Within r2SCAN with HSE06 band edges, nitrogen substituting for oxygen in 2H-copper scandium oxide (in the growth that favours it most) (remark: further charges may be stable) is found to have a defect formation energy E^f for a mid-gap Fermi level of 3.19 eV.
A native arsenic interstitial in ordered GaAs0.875P0.125 (No. 216) (in the growth that favours it most) was studied in r2SCAN with HSE06 band edges, where its defect formation energy E^f for a mid-gap Fermi level equals 3.47 eV.
Si on Al's site in Cu2InAlS4 (I-4) (in the growth that favours it most) was studied in r2SCAN with HSE06 band edges (remark: further charges may be stable), where its defect formation energy E^f for a mid-gap Fermi level equals 0.39 eV.
Within r2SCAN+rVV10 with HSE06 band edges, a missing barium atom in Ba2BiInSe5 (No. 36) (site 4a at 0 0.13 0.37, in the growth that favours it most) (remark: further charges may be stable) is found to have a defect formation energy E^f for a mid-gap Fermi level of 0.99 eV.
Within r2SCAN+rVV10 with HSE06 band edges, a missing titanium atom in TiSnO3 (No. 11) (in the growth that favours it most) (remark: further charges may be stable) is found to have a defect formation energy E^f for a mid-gap Fermi level of 1.42 eV.
A missing phosphorus atom in AgIn2PSe2 (No. 119) (in the growth that favours it most) was studied in r2SCAN+rVV10 with HSE06 band edges (remark: further charges may be stable), where its defect formation energy E^f for a mid-gap Fermi level equals 2.23 eV.
Within r2SCAN+rVV10 with HSE06 band edges, selenium substituting for chlorine in Be2Te7Cl6 (No. 58) (site 8h at 0.14 0.15 0.15, in equilibrium with the phases into which the crystal would decompose) is found to have a defect formation energy E^f for a mid-gap Fermi level of 0.81 eV.
Within r2SCAN with HSE06 band edges, chlorine substituting for oxygen in magnesium diselenite (MgSe2O5) (No. 60) (site 4c at 0 0.43 0.25, in the growth that favours it most) (remark: further charges may be stable) is found to have a defect formation energy E^f for a mid-gap Fermi level of 2.47 eV.
Within r2SCAN+rVV10 with HSE06 band edges, In vacancy in ZnInGeAs3 (Cm) (in the growth that favours it most) (remark: further charges may be stable) is found to have a defect formation energy E^f for a mid-gap Fermi level of 1.99 eV.
Within r2SCAN+rVV10 with HSE06 band edges, phosphorus substituting for sulfur in CsTmS2 (No. 166) (in the growth that favours it most) is found to have a defect formation energy E^f for a mid-gap Fermi level of 1.49 eV.
Within r2SCAN with HSE06 band edges, tin substituting for bismuth in Bi6SeO12 (No. 148) (in equilibrium with the phases into which the crystal would decompose) is found to have a defect formation energy E^f for a mid-gap Fermi level of 1.37 eV.
Ta vacancy in CsTa3O6(SeO3)2 (P-3m1) (site 2d at 1/3 2/3 0.3, in the growth that favours it most) was studied in r2SCAN with HSE06 band edges, where its defect formation energy E^f for a mid-gap Fermi level equals 3.94 eV.
Niobium substituting for molybdenum in 2H-molybdenum diselenide (in the growth that favours it most) was studied in r2SCAN+rVV10 with HSE06 band edges, where its defect formation energy E^f for a mid-gap Fermi level equals -0.27 eV.
Within r2SCAN+rVV10 with HSE06 band edges, Hg vacancy in HgTe (P3221) (in the growth that favours it most) is found to have a defect formation energy E^f for a mid-gap Fermi level of 0.39 eV.
Within r2SCAN with HSE06 band edges, nitrogen substituting for oxygen in CsNa8B21O36 (No. 82) (site 8g at 0.07 0.2 0.53, in the growth that favours it most) is found to have a defect formation energy E^f for a mid-gap Fermi level of 2.09 eV.
A tin-on-lithium antisite defect in wurtz-stannite Li2CdSnS4 (in the growth that favours it most) was studied in r2SCAN with HSE06 band edges, where its defect formation energy E^f for a mid-gap Fermi level equals 0.86 eV.